## Gd2Ru5B4 (Fmmm), (010) surface
RPBE results
RPBE activation energy for N$_{2}$* dissociation: 1.35 eV
dissociative adsorption barrier of gas-phase N$_{2}$ (RPBE): 0.11 eV
E$_{ads}$(dissociated N$_{2}$, adjacent fragments, RPBE): -2.29 eV
N$_{2}$ dissociation TS energy (RPBE): 0.11 eV
RPBE molecular adsorption energy of N$_{2}$: -1.24 eV

## HoPdIn (P-62m), (11-21) surface
RPBE results
RPBE activation energy for N$_{2}$* dissociation: 1.45 eV
dissociative adsorption barrier of gas-phase N$_{2}$ (RPBE): 1.26 eV
E$_{ads}$(dissociated N$_{2}$, adjacent fragments, RPBE): -0.28 eV
N$_{2}$ dissociation TS energy (RPBE): 1.26 eV
RPBE molecular adsorption energy of N$_{2}$: -0.19 eV